DFT results

| Formula | Functional | Remark | Result |
|---|---|---|---|
| amorphous Sb12Ge11As6Te71 | r2SCAN with HSE06's shift | a learned potential made the glass; this method failed a lab check: Tauc gap, between like materials | theoretical Tauc gap 0.549 eV |
| amorphous 77.7HfO₂-16SiO₂-6.4Bi₂O₃ (mol%) | r2SCAN with HSE06's shift | a learned potential made the glass | theoretical Tauc gap 4.741 eV; refractive index at 633 nm 2.052 |
| a-Hf₀.₅₁Sc₀.₃₁Zr₀.₁₈O₁.₂₇₄N₀.₃₈₁ | r2SCAN with HSE06's shift | a learned potential made the glass | theoretical Tauc gap 3.737 eV; refractive index at 633 nm 2.290 |
| amorphous In8Se56S36 | r2SCAN with HSE06's shift | a learned potential made the glass; this method failed a lab check: Tauc gap, between like materials | theoretical Tauc gap 1.532 eV |
| amorphous 71.8SiO₂-19.2Al₂O₃-9B₂O₃ (mol%) | r2SCAN with HSE06's shift | a learned potential made the glass | theoretical Tauc gap 6.815 eV; refractive index at 633 nm 1.522 |
| a-Sb₄₁Te₃₀S₂₉ | r2SCAN with HSE06's shift | a learned potential made the glass; this method failed a lab check: Tauc gap, between like materials | theoretical Tauc gap 0.963 eV |
| amorphous 47ZrO₂-20.5Al₂O₃-32.5TiO₂ (mol%) | r2SCAN with HSE06's shift | a learned potential made the glass | theoretical Tauc gap 4.229 eV; refractive index at 633 nm 2.117 |
| amorphous Si65Ge35 oxide | r2SCAN with HSE06's shift | a learned potential made the glass | theoretical Tauc gap 5.308 eV; refractive index at 633 nm 1.522 |